Calculated properties

| Formula | Space group | Method | Result |
|---|---|---|---|
| MgMnSiO5 | P-1 | r2SCAN+U | Néel transition temperature 23 K; mean-field ordering temperature 55 K; ΘCW -22 K |
| Co2ZnAl | P4/mmm | DFT-r2SCAN | Néel transition temperature 173 K; mean-field ordering temperature 249 K; ΘCW -519 K; magnon energy bandwidth 463 meV; highest magnon speed 150 km s⁻¹; velocity of the slowest spin waves 45 km s⁻¹ |
| TiFeGa5 | P4/mmm | DFT-r2SCAN | Néel transition temperature 579 K; mean-field ordering temperature 787 K; ΘCW -489 K; magnon energy bandwidth 315 meV; highest magnon speed 130 km s⁻¹; velocity of the slowest spin waves 100 km s⁻¹ |
| SrMg2MnH8 | P-3m1 | DFT-r2SCAN | Néel transition temperature 13 K; mean-field ordering temperature 18 K; ΘCW 4.8 K; magnon energy bandwidth 13 meV; highest magnon speed 3.5 km s⁻¹; velocity of the slowest spin waves 2.1 km s⁻¹ |